Simulation summary

cubic Bi12GeO20 (I23, #197) by DFT-r2SCAN → largest squared coupling factor of the thickness-shear mode 12.3 %, max. clamped-film piezoelectric constant e31,f 1.48 C m⁻², largest ratio of the squared effective piezoelectric coefficient e31,f to the absolute permittivity 6.3 GPa